CsRbCdSiSe4 in #15
functional: Boltzmann equation in r²SCAN+rVV10
wave-like tunneling fraction of the lattice thermal conductivity at 300 K from r2SCAN with van der Waals corrections: 37 %
κ_L anisotropy (max/min) at 300 K from the r²SCAN phonon BTE: 1.50
300 K lattice thermal conductivity (LTC) in the lowest-κ direction from r2SCAN Boltzmann transport calculations: 0.28 W m-1 K-1
mean relative phonon linewidth at 300 K (dispersion-corrected r2SCAN): 4.2 %
average κ_L at 300 K (BTE, r2SCAN): 0.37 W m-1 K-1